DFT results

1. HoPd2In7 [I4/mmm], (116) surface: DFT-r2SCAN (remark: on (116), S next to Ho, H to Ho and In) energy barrier for H2S dissociation from the molecularly adsorbed state (r²SCAN) 0.37 eV, transition-state (TS) energy for H2S splitting at the r2SCAN level -0.236 eV